According to r²SCAN+rVV10, Na₂PdCl₅ in P1̄ has an electrons' distance to the next band at their edge of 0.25 eV and a holes' distance to the next band at their edge of 0.21 eV.